First-principles data

Compound	Symmetry	System	Functional	Vertical distance between the film's topmost and bottommost nuclei [Å]	Minimum atomic pair distance r_min [Å]
RbGaPH	P3m1	(11-20) surface, 3.9 Å slab	HSE06	2.910	1.613